First-principles data

Cs2TlScF6 [Fm-3m] was studied in r²SCAN+rVV10, where its ρ equals 5.20 g/cm^3, its energy relative to the most stable decomposition products equals 1 meV/atom and its E_coh equals 4.72 eV atom⁻¹.
Within r²SCAN+rVV10, NaCs3HBr5 [P63/m] is found to have a ρ of 4.13 g/cm^3, an energy relative to the most stable decomposition products of -1 meV/atom and an E_coh of 2.99 eV atom⁻¹.
Hf2Co3F15 [P2/m] was studied in r²SCAN+U, where its ρ equals 4.11 g/cm^3 and its energy relative to the most stable decomposition products equals 82 meV/atom.
BePt [Pm-3m] was studied in r²SCAN, where its ρ equals 14.96 g/cm^3, its E_coh equals 5.50 eV atom⁻¹ and its DOS at the Fermi level equals 0.41 per eV per atom.
In2IrTh6 [I4/m] was studied in GGA-PBE, where its ρ equals 11.52 g/cm^3, its energy relative to the most stable decomposition products equals 65 meV/atom, its E_coh equals 5.84 eV atom⁻¹ and its DOS at the Fermi level equals 1.29 per eV per atom.
Measurements on Sn (I41/amd) find a density of 7.31 g/cm³ (white tin (tetragonal)) and a cohesive energy of 302.1 kJ/mol (enthalpy of atomization at 298 K). Within r²SCAN, β-tin [I41/amd] is found to have a ρ of 7.15 g/cm^3, an E_coh of 3.13 eV atom⁻¹ and a DOS at the Fermi level of 0.44 per eV per atom.
Within LAK, BaNaP [P-62m] is found to have a ρ of 3.68 g/cm^3 and an energy relative to the most stable decomposition products of -67 meV/atom.
Within r²SCAN, BaLi2Si2 [I4/mmm] is found to have a ρ of 3.08 g/cm^3, an energy relative to the most stable decomposition products of 78 meV/atom, an E_coh of 3.25 eV atom⁻¹ and a DOS at the Fermi level of 0.51 per eV per atom.
Cs2FeSO4F2 [P21/m] was studied in r²SCAN+U, where its ρ equals 4.10 g/cm^3 and its energy relative to the most stable decomposition products equals 4 meV/atom.
Within r²SCAN, NbScB4 [P6/mmm] is found to have a ρ of 5.27 g/cm^3, an E_coh of 6.81 eV atom⁻¹ and a DOS at the Fermi level of 0.15 per eV per atom.
cadmium disulfate [P-1] was studied in r²SCAN, where its ρ equals 2.98 g/cm^3, its energy relative to the most stable decomposition products equals 12 meV/atom and its E_coh equals 4.09 eV atom⁻¹.
Within r²SCAN, CaMo2N2 [R-3m] is found to have a ρ of 6.94 g/cm^3, an energy relative to the most stable decomposition products of 187 meV/atom, an E_coh of 5.26 eV atom⁻¹ and a DOS at the Fermi level of 0.37 per eV per atom.
MoP6 [P2/m] was studied in GGA-PBE, where its ρ equals 4.00 g/cm^3, its energy relative to the most stable decomposition products equals 212 meV/atom, its E_coh equals 3.93 eV atom⁻¹ and its DOS at the Fermi level equals 0.40 per eV per atom.
GaFe3As [P-6m2] was studied in GGA-PBE, where its ρ equals 7.57 g/cm^3, its energy relative to the most stable decomposition products equals 159 meV/atom, its E_coh equals 4.08 eV atom⁻¹ and its DOS at the Fermi level equals 0.71 per eV per atom.
Within r²SCAN, Lu3PS3 [Pm-3m] is found to have a ρ of 6.87 g/cm^3, an energy relative to the most stable decomposition products of 99 meV/atom and an E_coh of 5.68 eV atom⁻¹.
Within r²SCAN+U, Co3LiGe2O8 [R-3m] is found to have a ρ of 5.45 g/cm^3, an energy relative to the most stable decomposition products of 52 meV/atom and a DOS at the Fermi level of 0.18 per eV per atom.